Computed values

| Formula | Space group | Method | Result |
|---|---|---|---|
| Pd6S | P21/c, No. 14 | r2SCAN meta-GGA | unit cell volume 425.3 Å³; number of formula units Z 4 |
| Be3Zn2S5 | R3m, No. 160 | r2SCAN meta-GGA | unit cell volume (hexagonal axes, Z = 3) 494.3 Å³ |
| VMoB2 | Pmc21, No. 26 | r2SCAN meta-GGA | unit cell volume (Z = 2) 77.41 Å³ |
| Al2CS | R3m, No. 160 | DFT (PBEsol) | unit cell volume (hexagonal axes) 184.6 Å³; number of atoms in the cell 12; volume per atom 15.38 Å³ |